{"formula": "Ba4PdAg3", "sg": "Pmm2", "case": "In substituting for Pd, 1 in 4", "xc": "r2SCAN+D3(BJ)-ATM", "electronic density of states near the Fermi level (within about 0.4 eV) [states/eV per atom]": 0.691}
{"formula": "PuGa2", "sg": "P6/mmm", "xc": "PBEsol+SOC", "electronic density of states near the Fermi level (within about 0.4 eV) [states/eV per atom]": 1.741, "largest single-site spin moment (m_max) [μ_B]": 4.740, "maximum on-site orbital magnetic moment (absolute value) [μ_B]": 2.166}
{"formula": "Na3In3Ga2N6", "sg": "P-6", "xc": "r2SCAN", "electronic density of states near the Fermi level (within about 0.4 eV) [states/eV per atom]": 0.461}
{"formula": "RuCoNi", "sg": "No. 107", "xc": "r2SCAN", "electronic density of states near the Fermi level (within about 0.4 eV) [states/eV per atom]": 1.125, "electron spin polarization in an energy window around EF [%]": -18.82, "largest single-site spin moment (m_max) [μ_B]": 2.009}